[r²SCAN+rVV10] MnAsSe4 (space group C2/m): vibrational entropy S_vib at T = 50 K = 24.0 J/(mol K), vibrational entropy S_vib at T = 100 K = 74.4 J/(mol K), vibrational entropy S_vib at T = 200 K = 157.2 J/(mol K), vibrational entropy S_vib at T = 298 K = 212.4 J/(mol K), vibrational entropy S_vib at T = 600 K = 313.8 J/(mol K), vibrational entropy S_vib at T = 1000 K = 389.4 J/(mol K)
[r²SCAN] SrPdZn (space group Pnma): vibrational entropy S_vib at T = 50 K = 20.1 J/(mol K), vibrational entropy S_vib at T = 100 K = 55.2 J/(mol K), vibrational entropy S_vib at T = 200 K = 101.7 J/(mol K), vibrational entropy S_vib at T = 298 K = 130.5 J/(mol K), vibrational entropy S_vib at T = 600 K = 182.1 J/(mol K), vibrational entropy S_vib at T = 1000 K = 220.2 J/(mol K)
[r²SCAN+rVV10] tantalum(IV) selenide (TaSe2) (space group R-3m): vibrational entropy S_vib at T = 50 K = 12.0 J/(mol K), vibrational entropy S_vib at T = 100 K = 37.2 J/(mol K), vibrational entropy S_vib at T = 200 K = 78.3 J/(mol K), vibrational entropy S_vib at T = 298 K = 105.9 J/(mol K), vibrational entropy S_vib at T = 600 K = 156.9 J/(mol K), vibrational entropy S_vib at T = 1000 K = 194.7 J/(mol K)
[r²SCAN] TiMnCoSn (space group F-43m): vibrational entropy S_vib at T = 50 K = 16.4 J/(mol K), vibrational entropy S_vib at T = 100 K = 49.2 J/(mol K), vibrational entropy S_vib at T = 200 K = 103.6 J/(mol K), vibrational entropy S_vib at T = 298 K = 140.4 J/(mol K), vibrational entropy S_vib at T = 600 K = 208.0 J/(mol K), vibrational entropy S_vib at T = 1000 K = 258.8 J/(mol K)
[r²SCAN] suolunite (Ca2Si2O5(OH)2·H2O) (space group Fdd2): vibrational entropy S_vib at T = 50 K = 11 J/(mol K), vibrational entropy S_vib at T = 100 K = 50 J/(mol K), vibrational entropy S_vib at T = 200 K = 141 J/(mol K), vibrational entropy S_vib at T = 298 K = 222 J/(mol K), vibrational entropy S_vib at T = 600 K = 411 J/(mol K), vibrational entropy S_vib at T = 1000 K = 579 J/(mol K)
[r²SCAN] Hf6O (space group R-3): vibrational entropy S_vib at T = 50 K = 28.7 J/(mol K), vibrational entropy S_vib at T = 100 K = 93.1 J/(mol K), vibrational entropy S_vib at T = 200 K = 188.3 J/(mol K), vibrational entropy S_vib at T = 298 K = 252.0 J/(mol K), vibrational entropy S_vib at T = 600 K = 369.6 J/(mol K), vibrational entropy S_vib at T = 1000 K = 457.8 J/(mol K)
[r²SCAN] MnC4N6 (space group P42/mnm): vibrational entropy S_vib at T = 50 K = 29 J/(mol K), vibrational entropy S_vib at T = 100 K = 79 J/(mol K), vibrational entropy S_vib at T = 200 K = 163 J/(mol K), vibrational entropy S_vib at T = 298 K = 228 J/(mol K), vibrational entropy S_vib at T = 600 K = 365 J/(mol K), vibrational entropy S_vib at T = 1000 K = 484 J/(mol K)
[r²SCAN] barium magnesium diphosphate (BaMgP2O7) (space group P21/c): vibrational entropy S_vib at T = 50 K = 16 J/(mol K), vibrational entropy S_vib at T = 100 K = 55 J/(mol K), vibrational entropy S_vib at T = 200 K = 131 J/(mol K), vibrational entropy S_vib at T = 298 K = 196 J/(mol K), vibrational entropy S_vib at T = 600 K = 344 J/(mol K), vibrational entropy S_vib at T = 1000 K = 472 J/(mol K)